Formula; Symmetry; Case; Functional; E_vac − E_F [eV]
Y3Cu4Zn2; C2/m; (010) surface, 6.4 Å film; DFT (LDA); 3.9